Simulation summary

r²SCAN run on lanthanum nickel telluride (La₄NiTe₄) (P4̄3m, cubic) finished: ratio of the second-largest to the largest principal plasma energy = 1, solar absorptivity of a planar surface = 56 %, luminous transmittance in daylight (10 nm film) = 52 %, Q_LSP (−ε′/ε″) at 633 nm = 0.00, reflectance at 633 nm = 28 %, reflectance difference between polarizations at 633 nm = 0 points
r²SCAN run on tin tungsten selenide (Sn₂WSe₂) (P6₃/mmc, hexagonal) finished: ratio of the second-largest to the largest principal plasma energy = 1, solar absorptivity of a planar surface = 41 %, luminous transmittance in daylight (10 nm film) = 34 %, Q_LSP (−ε′/ε″) at 633 nm = 0.19, reflectance at 633 nm = 59 %, reflectance difference between polarizations at 633 nm = 27 points